We ran PET-MAD-S 1.6 (machine-learned potential) on PbCdI4 (lead cadmium iodide) (P4/mmm) and found that its cell volume is 231.5 Å³ and its number of formula units Z is 1.
We ran r²SCAN on YAlO3 (I4/mcm) and found that its cell volume is 200.8 Å³, its number of atoms in the cell is 20 and its volume per atom is 10.04 Å³.
When CMo2N3Ta2 (P3m1) is calculated with GGA-PBE, the cell volume (8 atoms) is 85.49 Å³ and the volume per atom is 10.69 Å³.
When CaLa2Zn intermetallic (P4/mmm) is calculated with WC, the cell volume is 126.8 Å³ and the number of atoms in the cell is 4.
We ran RPBE on AgZr2 (I4/mmm) and found that its cell volume (6 atoms) is 132.4 Å³ and its volume per atom is 22.06 Å³.
We ran GGA-PBEsol on ScPtPd2 intermetallic (P4/mmm) and found that its cell volume (Z = 1) is 61.41 Å³.
We ran LDA on SbSe5Ta (Pm) and found that its cell volume (7 atoms) is 211.1 Å³.
When HfPt5Sn2 (I4/mmm) is calculated with r²SCAN, the cell volume is 323.7 Å³ and the number of formula units Z is 2.
We ran SevenNet-l3i5 (machine-learned potential) on Co3Ni intermetallic (Imm2) and found that its cell volume is 85.70 Å³ and its number of formula units Z is 2.
When C6H2Cl4 (P21/c) is calculated with r2SCAN+rVV10, the cell volume (Z = 4) is 732.0 Å³.
When AlAsPTl (P-4m2) is calculated with r²SCAN, the cell volume is 199.8 Å³ and the number of formula units Z is 2.
We ran MACE-MPA-0 (machine-learned potential) on Pt2PdB (platinum palladium boride) (Cmcm) and found that its cell volume is 218.0 Å³ and its number of atoms in the cell is 16.
When LiIrNiGa intermetallic (F-43m) is calculated with SevenNet-l3i5 (machine-learned potential), the cell volume is 199.4 Å³, the number of formula units Z is 4 and the volume per atom is 12.46 Å³.
We ran EAM (force field) on Pt (R-3m) and found that its cell volume (hexagonal axes, 9 atoms) is 136.6 Å³.
When monoclinic AsSi is calculated with r²SCAN, the cell volume is 579.6 Å³, the number of formula units Z is 12 and the volume per atom is 24.15 Å³.
When In3AlBi4 intermetallic (P-43m) is calculated with r2SCAN+rVV10, the cell volume is 290.0 Å³ and the number of formula units Z is 1.